Computed values

According to r2SCAN with HSE06 band edges, the V/InP(001) interface (remark: this method failed a lab check: a barrier's change between two contacts on one III–V crystal; this method failed a lab check: a barrier's change between two nitrides or other such compounds on Si or Ge) has a Schottky barrier height for electrons of 0.47 eV and a Schottky barrier height for holes of 0.87 eV. At the r2SCAN with HSE06 band edges level, the Os/InP(001) interface (remark: this method failed a lab check: a barrier's change between two contacts on one III–V crystal; this method failed a lab check: a barrier's change between two nitrides or other such compounds on Si or Ge) shows a Schottky barrier height for electrons of 0.44 eV and a Schottky barrier height for holes of 0.90 eV. At the r2SCAN+rVV10 with HSE06 band edges level, a film of inverse perovskite Ti3AlN(100) on rhombohedral NaInSe2(10-14) (remark: this method failed a lab check: a barrier's change between two metals on one substrate) shows a Schottky barrier height for electrons of -0.219 eV and a Schottky barrier height for holes of 2.00 eV. At the r2SCAN+rVV10 with HSE06 band edges level, Fm-3m Ni(111) on Pnnm RuP2(010) (remark: this method failed a lab check: a barrier's change between two metals on one substrate) shows a Schottky barrier height for electrons of 0.04 eV and a Schottky barrier height for holes of 1.01 eV. According to r2SCAN with HSE06 band edges, the Ni/ZnSe(001) interface (remark: this method failed a lab check: a barrier's change between two contacts on one III–V crystal; this method failed a lab check: a barrier's change between two nitrides or other such compounds on Si or Ge) has a Schottky barrier height for electrons of 1.39 eV and a Schottky barrier height for holes of 0.900 eV. Measurements on Ni on ZnSe find a Schottky barrier for electrons of 1.49 eV (Ni/Au contact, vapour-phase-grown ZnSe) and a Schottky barrier for holes of 0.96 eV (film, barrier for hole injection from Ni). At the r2SCAN+rVV10 with HSE06 band edges level, a film of rhombohedral Bi(0001) on rhombohedral MnTiO3(0001) (remark: this method failed a lab check: a barrier's change between two metals on one substrate) shows a Schottky barrier height for electrons of 2.02 eV and a Schottky barrier height for holes of 1.33 eV. According to r2SCAN+rVV10 with HSE06 band edges, a film of cubic ZrC(100) on rhombohedral GeTe(11-20) (remark: this method failed a lab check: a barrier's change between two metals on one substrate) has a Schottky barrier height for electrons of 0.79 eV. At the r2SCAN with HSE06 band edges level, the FeB4/SiGe(001) interface (remark: this method failed its lab check) shows a Schottky barrier height for electrons of 0.68 eV and a Schottky barrier height for holes of 0.35 eV. At the r2SCAN+rVV10 with HSE06 band edges level, Im-3m Mo(100) on R-3m B(01-12) (remark: this method failed a lab check: a barrier's change between two metals on one substrate) shows a Schottky barrier height for electrons of 1.26 eV and a Schottky barrier height for holes of 0.79 eV.